First-principles data

Calculations on spinel zirconium(IV) nitride with LAK (remark: doubtful: it includes the strain energy of another functional's geometry) yield an energy relative to the I-43d structure of -89.49 meV/atom.